BaCa3Ge8 (space group R32) | DFT (LDA) | volume of the conventional unit cell (hexagonal axes) 849.8 Å³ | number of atoms in the cell 36
RbNdTa2O6 (space group Pm) | DFT-r2SCAN | volume of the conventional unit cell 1058 Å³ | number of atoms in the cell 70
BaCaTiRuO6 (space group Pmmm) | DFT-r2SCAN | volume of the conventional unit cell (Z = 1) 120.9 Å³
β-MoGe2 (space group I4/mmm) | DFT-r2SCAN | volume of the conventional unit cell (Z = 2) 90.24 Å³
CuP2VS6 (space group P2/c) | rev-vdW-DF2 (remark: not the ground state) | volume of the conventional unit cell 375.4 Å³ | number of atoms in the cell 20 | volume per atom 18.77 Å³
ScInO3 (space group Pmn2_1) | DFT-HSE06 | volume of the conventional unit cell (20 atoms) 221.3 Å³
SrCaN (space group P2/m) | DFT-PBEsol | volume of the conventional unit cell 155.8 Å³ | number of formula units Z 2
Sc2Ag2Cu2CdIn (space group P-4m2) | r2SCAN+SOC | volume of the conventional unit cell (Z = 1) 140.6 Å³ | volume per atom 17.58 Å³
Ba9TeSe2 (space group C2/m) | vdW-DF3-opt2 | volume of the conventional unit cell (24 atoms) 1251 Å³ | volume per atom 52.12 Å³
NbTi3O8 (space group Immm) | PET-OMat-S (machine-learned potential) | volume of the conventional unit cell 266.9 Å³ | number of atoms in the cell 24
CuCrTeSe (space group P3m1) | r2SCAN+rVV10 | volume of the conventional unit cell (4 atoms) 77.44 Å³
Li2RhAs (space group F-43m) | DFT-r2SCAN | volume of the conventional unit cell 207.7 Å³ | number of atoms in the cell 16 | volume per atom 12.98 Å³
SnGe (space group Pnnm) | DFT-r2SCAN | volume of the conventional unit cell 230.2 Å³ | number of formula units Z 4
Bi2AsS2 (space group C2/m) | r2SCAN+rVV10 | volume of the conventional unit cell 514.4 Å³ | number of atoms in the cell 20
Y2Ni2Al (space group Immm) | PET-OMat-S (machine-learned potential) | volume of the conventional unit cell (Z = 2) 188.4 Å³ | volume per atom 18.84 Å³
NaAlSi (space group P4/nmm) | DFT-r2SCAN | volume of the conventional unit cell (6 atoms) 123.3 Å³
CsRuRhP2 (space group I-4m2) | DFT-r2SCAN | volume of the conventional unit cell (10 atoms) 226.4 Å³ | volume per atom 22.64 Å³
LiBaBi (space group P-6m2) | DFT-PBE | volume of the conventional unit cell 102.1 Å³ | number of atoms in the cell 3
Te (space group C2/m) | DFT-PBE | volume of the conventional unit cell (6 atoms) 196.6 Å³
Nb6NiPt (space group Pm-3) | DFT-HSE06 | volume of the conventional unit cell (8 atoms) 133.2 Å³
Sc5AuGa4 (space group P4/mmm) | DFT-r2SCAN | volume of the conventional unit cell (Z = 1) 188.3 Å³ | volume per atom 18.83 Å³
Zn4OF6 (space group P63mc) | DFT-r2SCAN | volume of the conventional unit cell (Z = 2) 227.5 Å³
Ba2Mg4PtHg3 (space group P4mm) | DFT-r2SCAN | volume of the conventional unit cell 268.3 Å³ | number of formula units Z 1
CuFeO2 (space group Pnma) | DFT-HSE06 | volume of the conventional unit cell (16 atoms) 214.4 Å³
delafossite CuAlO2 (space group R-3m) | PBEsol+D3 | volume of the conventional unit cell (hexagonal axes) 117.5 Å³ | number of formula units Z 3
KAlSi (space group P4/nmm) | DFT-r2SCAN | volume of the conventional unit cell (Z = 2) 149.3 Å³
HfTi3Se8 (space group C2/m) | GFN1-xTB (tight binding) (remark: doubtful: it relaxed to a cell whose proportions differ from the given one's by over 8%) | volume of the conventional unit cell 490.0 Å³ | number of formula units Z 2
MnFe (space group Pm-3m) | DFT-r2SCAN | volume of the conventional unit cell 25.32 Å³ | number of formula units Z 1
BaSr4Au2O8 (space group I4/mmm) | SevenNet-l3i5+D3(BJ) (machine-learned potential) | volume of the conventional unit cell (30 atoms) 472.6 Å³ | volume per atom 15.75 Å³
NiPSe3 (space group C2/m) | rev-vdW-DF2 | volume of the conventional unit cell (20 atoms) 422.1 Å³
Sr7Co16PdO32 (space group Pm) | r2SCAN+U | volume of the conventional unit cell 616.0 Å³ | number of atoms in the cell 56 | volume per atom 11.00 Å³
YInS2 (space group R-3m) | SCAN+rVV10 | volume of the conventional unit cell (hexagonal axes) 305.3 Å³ | number of formula units Z 3 | volume per atom 25.45 Å³